Calculated properties

[DFT (r2SCAN)] BaPdPuS3 [P2_1/m]: volume of the conventional unit cell (12 atoms) = 283.1 Å³, volume per atom = 23.59 Å³
[DFT (PBE)] CsLaHf2O6 [Amm2]: volume of the conventional unit cell (20 atoms) = 294.5 Å³
[DFT (r2SCAN)] LaIr4Sn6 [I-42m]: volume of the conventional unit cell = 481.6 Å³, number of formula units Z = 2
[DFT (PBEsol)] CsRbZrBr3I3 [C2]: volume of the conventional unit cell (18 atoms) = 693.9 Å³
[DFT (r2SCAN)] ZnTiN2 [Pna21]: volume of the conventional unit cell (16 atoms) = 192.1 Å³, volume per atom = 12.01 Å³
[DFT (PBE)] NaSrIn3P4 [P-43m]: volume of the conventional unit cell = 255.5 Å³, number of formula units Z = 1
[DFT (PBEsol)] Fe4AuGeC2 [P-6m2]: volume of the conventional unit cell (Z = 1) = 85.96 Å³
[DFT (PBEsol)] Cs3Rb2CuBi2 [R-3m]: volume of the conventional unit cell (hexagonal axes) = 1018 Å³, number of formula units Z = 3
[DFT (PBEsol)] CrTa4NbB6 [P2/m]: volume of the conventional unit cell (12 atoms) = 136.6 Å³
[PET-OMat-S (machine-learned potential)] MgYPd4 [F-43m]: volume of the conventional unit cell = 433.5 Å³, number of atoms in the cell = 24, volume per atom = 18.06 Å³
[CHGNet 0.3.0 (machine-learned potential)] FeIrNi2 [Pmm2]: volume of the conventional unit cell (8 atoms) = 94.73 Å³, volume per atom = 11.84 Å³
[PET-OMat-S (machine-learned potential)] Ti2CrRh [P4/mmm]: volume of the conventional unit cell = 57.38 Å³, number of atoms in the cell = 4
[DFT (PBEsol)] silicon ditelluride (SiTe2) [P4_12_12] (remark: doubtful: two programs disagree under PBEsol): volume of the conventional unit cell (Z = 4) = 375.0 Å³
[DFT (PBEsol)] Ag2Pd3Sn2 [R3m]: volume of the conventional unit cell (hexagonal axes, Z = 3) = 375.1 Å³
[hybrid DFT (HSE06)] CaMgTi4O10 [Amm2]: volume of the conventional unit cell = 445.2 Å³, number of atoms in the cell = 32, volume per atom = 13.91 Å³
[PET-OMAD-S (machine-learned potential)] anti-CdCl2-type cesium oxide [R-3m]: volume of the conventional unit cell (hexagonal axes, 9 atoms) = 300.3 Å³
[DFT (r2SCAN)] VCoNi14 [Amm2]: volume of the conventional unit cell = 341.1 Å³, number of atoms in the cell = 32
[DFT (r2SCAN)] NiTi17N18 [P4/mmm]: volume of the conventional unit cell (Z = 1) = 340.2 Å³
[WC] NaCl-type cesium bromide: volume of the conventional unit cell = 370.1 Å³, number of formula units Z = 4, volume per atom = 46.26 Å³
[r2SCAN+rVV10] WCl3Br [Immm]: volume of the conventional unit cell = 485.7 Å³, number of atoms in the cell = 20
[DFT (PBEsol)] KHS [Cmcm]: volume of the conventional unit cell = 262.3 Å³, number of atoms in the cell = 12
[r2SCAN+rVV10] Sn2SbSe2I3 [Cmcm]: volume of the conventional unit cell (32 atoms) = 1021 Å³, volume per atom = 31.91 Å³
[DFT (r2SCAN)] NiCu2 [I4/mmm]: volume of the conventional unit cell (6 atoms) = 66.22 Å³
[DFT (r2SCAN)] Nb2TiTa2C5 [R3m]: volume of the conventional unit cell (hexagonal axes, 30 atoms) = 330.4 Å³, volume per atom = 11.01 Å³